With HISS, we obtain for Mo2Nb4Si3Ge (space group Imma, #74) (remark: doubtful: it includes the strain energy of another functional's geometry) an energy relative to the Amm2 order of 2.291 meV/atom.